DFT results

According to DFT (PBEsol), Cd2Zn3Te2O3 [P1, triclinic] has a Hill shear modulus of 17.36 GPa, a VRH Young's modulus of 48.54 GPa, a Poisson's ratio from the Hill-averaged bulk and shear moduli of 0.398, a polycrystalline P-wave velocity of 3.963 km s⁻¹, a polycrystalline transverse sound velocity of 1.629 km s⁻¹ and a θ_D from the mean sound velocity of 207.9 K. At the PET-OMat-S (machine-learned potential) level, Co2Ag3Al3 [P4/mmm] shows a Hill shear modulus of 36.36 GPa, a VRH Young's modulus of 98.58 GPa, a Poisson's ratio from the Hill-averaged bulk and shear moduli of 0.356, a polycrystalline P-wave velocity of 4.676 km s⁻¹, a polycrystalline transverse sound velocity of 2.213 km s⁻¹ and a θ_D from the mean sound velocity of 303.3 K. At the DFT (PBEsol) level, K2BiF6 [P-3m1, trigonal] shows a Hill shear modulus of 10.97 GPa, a VRH Young's modulus of 28.72 GPa, an elastic stiffness constant C11 of 43.87 GPa, an elastic stiffness constant C12 of 19.32 GPa, an elastic stiffness constant C13 of 17.06 GPa and an elastic stiffness constant C33 of 33.11 GPa. According to MACE-MPA-0 (machine-learned potential), La3Se2S [Immm, orthorhombic] has a Hill shear modulus of 34.47 GPa, a VRH Young's modulus of 89.08 GPa, a Poisson's ratio from the Hill-averaged bulk and shear moduli of 0.292, a polycrystalline P-wave velocity of 4.373 km s⁻¹, a polycrystalline transverse sound velocity of 2.369 km s⁻¹ and a θ_D from the mean sound velocity of 261.3 K.